Formula, Symmetry, System, Functional, Result
Pd₂Co₂Re, No. 194, "u: 7.3, double counting: fixed, kelvin: 600", "PBEsol+DMFT at 600 K with U = 7.3 eV and a fixed double counting, paramagnetic", "charge gap of the paramagnetic DMFT solution 0.0 eV; m*/m_DFT from DMFT 1.9; DMFT electronic specific heat coefficient per formula unit 25.1 mJ/(mol K²); maximum persistent local moment μ_loc (one Cartesian component, paramagnetic DMFT) 0.7 μ_B; largest instantaneous local magnetic moment along one axis from DMFT 1.63 μ_B"
AlCrO3, R3c, "double counting: following, kelvin: 600", "PBEsol+DMFT at 600 K, paramagnetic", "charge gap of the paramagnetic DMFT solution 3.2 eV; maximum persistent local moment μ_loc (one Cartesian component, paramagnetic DMFT) 2.9 μ_B; largest instantaneous local magnetic moment along one axis from DMFT 3.08 μ_B"
VTiO₄, No. 65, "u: 4.0, double counting: following, kelvin: 600", "PBEsol+DMFT at 600 K with U = 4 eV, paramagnetic", "charge gap of the paramagnetic DMFT solution 0.0 eV; maximum persistent local moment μ_loc (one Cartesian component, paramagnetic DMFT) 0.9 μ_B; largest instantaneous local magnetic moment along one axis from DMFT 1.56 μ_B"
L21 AlNbCo₂, -, "double counting: fixed, kelvin: 600", "PBEsol+DMFT at 600 K with a fixed double counting, paramagnetic", "charge gap of the paramagnetic DMFT solution 0.0 eV; m*/m_DFT from DMFT 2.1; DMFT electronic specific heat coefficient per formula unit 27.5 mJ/(mol K²); maximum persistent local moment μ_loc (one Cartesian component, paramagnetic DMFT) 0.6 μ_B; largest instantaneous local magnetic moment along one axis from DMFT 1.71 μ_B"
PtTi₃O, No. 140, -, "PBEsol+DMFT at 600 K with a fixed double counting, paramagnetic", "charge gap of the paramagnetic DMFT solution 0.0 eV; m*/m_DFT from DMFT 1.3; DMFT electronic specific heat coefficient per formula unit 17.0 mJ/(mol K²); largest instantaneous local magnetic moment along one axis from DMFT 1.60 μ_B; maximum persistent local moment μ_loc (one Cartesian component, paramagnetic DMFT) 0.3 μ_B"
V₂SiO₄, No. 227, "double counting: following, kelvin: 600", "PBEsol+DMFT at 600 K, paramagnetic", "charge gap of the paramagnetic DMFT solution 2.1 eV; maximum persistent local moment μ_loc (one Cartesian component, paramagnetic DMFT) 2.9 μ_B; largest instantaneous local magnetic moment along one axis from DMFT 2.95 μ_B"
FeZrSi, No. 62, "double counting: fixed, kelvin: 600", "PBEsol+DMFT at 600 K with a fixed double counting, paramagnetic", "charge gap of the paramagnetic DMFT solution 0.0 eV; m*/m_DFT from DMFT 2.9; DMFT electronic specific heat coefficient per formula unit 35.8 mJ/(mol K²); maximum persistent local moment μ_loc (one Cartesian component, paramagnetic DMFT) 1.4 μ_B; largest instantaneous local magnetic moment along one axis from DMFT 2.11 μ_B"
ReCr₃O₈, No. 65, "double counting: following, kelvin: 600", "PBEsol+DMFT at 600 K, paramagnetic", "charge gap of the paramagnetic DMFT solution 0.4 eV; maximum persistent local moment μ_loc (one Cartesian component, paramagnetic DMFT) 2.9 μ_B; largest instantaneous local magnetic moment along one axis from DMFT 3.04 μ_B"
OsCrBa₂O₆, No. 225, "double counting: following, kelvin: 600", "PBEsol+DMFT at 600 K, paramagnetic", "charge gap of the paramagnetic DMFT solution 0.0 eV; maximum persistent local moment μ_loc (one Cartesian component, paramagnetic DMFT) 2.5 μ_B; largest instantaneous local magnetic moment along one axis from DMFT 2.82 μ_B"
Mn₂La₂Si₂C, No. 12, "double counting: fixed, kelvin: 600", "PBEsol+DMFT at 600 K with a fixed double counting, paramagnetic", "charge gap of the paramagnetic DMFT solution 0.0 eV; m*/m_DFT from DMFT 3.2; DMFT electronic specific heat coefficient per formula unit 45.2 mJ/(mol K²); maximum persistent local moment μ_loc (one Cartesian component, paramagnetic DMFT) 1.8 μ_B; largest instantaneous local magnetic moment along one axis from DMFT 2.64 μ_B"
FeO, No. 62, "double counting: following, kelvin: 600", "PBEsol+DMFT at 600 K, paramagnetic", "charge gap of the paramagnetic DMFT solution 1.7 eV; maximum persistent local moment μ_loc (one Cartesian component, paramagnetic DMFT) 3.8 μ_B; largest instantaneous local magnetic moment along one axis from DMFT 3.86 μ_B"
Fe₄CaRbP₄, No. 123, -, "PBEsol+DMFT at 600 K with a fixed double counting, paramagnetic", "charge gap of the paramagnetic DMFT solution 0.0 eV; m*/m_DFT from DMFT 1.7; DMFT electronic specific heat coefficient per formula unit 29.8 mJ/(mol K²); largest instantaneous local magnetic moment along one axis from DMFT 1.84 μ_B; maximum persistent local moment μ_loc (one Cartesian component, paramagnetic DMFT) 0.5 μ_B"